Calculated properties

formula & symmetry & system & method & remark & result \\
\hline
cubic In₂O₃ & - & Ti replacing In next to Si replacing In & PBE0 & - & binding energy (positive if they attract) (Si_In(+1) + Ti_In(+1) → Si_In–Ti_In(+2)) 0.15 eV \\
ScCo2IrB & P4/mmm & - & DFT-r2SCAN & - & electrons per atom (filled shells, B 2p) 2.8; band centre from the Fermi level (filled shells, B 2p) -4.91 eV \\
Pd₂In₃ & P-3m1 & - & WC & doubtful & density of states within about 0.4 eV of the Fermi level 0.328 states/eV per atom \\
Ba₂SrAs₄ & Fdd2 & C replacing As, 16b site (0.08, 0, 0.01) & r2SCAN+rVV10 with HSE06 band edges & - & transition level above valence band (+1/0) 0.75 eV; transition level below conduction band (+1/0) 0.43 eV; transition level above valence band (0/-1) 1.02 eV; transition level below conduction band (0/-1) 0.16 eV \\
RaGa2Br6 & R3 & sheet, 2 layers & mTASK & doubtful & surface electron affinity 2.45 eV \\
HgIn₂S₄ thiospinel & - & - & HSE06 + SOC & - & undoped conductivity over relaxation time (900 K) 0.0025 ×10¹⁸ per Ω m s \\
Ti₆Al₂O & P-3m1 & - & DFT-r2SCAN & - & permittivity at 633 nm (ε1) 0.90; permittivity at 633 nm (ε2) 23 \\
LaNi₂Pt₃ & P6/mmm & - & DFT-r2SCAN & - & shear modulus 79.1 GPa; Young's modulus 206 GPa; Poisson ratio 0.30; density 13.8 g/cm³; hydrostatic bulk modulus 171 GPa; universal anisotropy index 0.02 \\
a-Hf₀.₅₈Si₀.₂₇Al₀.₁₅O₁.₉₂₅ & - & - & r2SCAN+rVV10 & a learned potential made the glass & Cahill-Pohl minimum thermal conductivity at 300 K 0.92 W/(m K); Cahill-Pohl minimum thermal conductivity at high temperature 1.0 W/(m K); longitudinal speed of sound 4.79 km/s; transverse speed of sound 2.59 km/s \\
MgHgZn2Se4 & I-4 & - & r2SCAN+rVV10 & - & density 5.62 g/cm³; energy above competing phases 22 meV/atom; cohesive energy 2.91 eV/atom \\
WMo₂O₈ & P-3m1 & - & r2SCAN+rVV10 & - & volume 15.1 Å³ per atom \\
Ba₃In₂P₄ & C2/c & Cr replacing In & r2SCAN+rVV10 with HSE06 band edges & - & zero phonon line (hole capture at charge -1) 0.96 eV; relaxation energy (hole capture at charge -1) 0.34 eV; mean phonon energy (hole capture at charge -1) 26 meV; lower bound on the Huang Rhys factor (hole capture at charge -1) 13.1; classical barrier to nonradiative capture (hole capture at charge -1) 0.28 eV; emission peak if radiative (hole capture at charge -1) 0.62 eV \\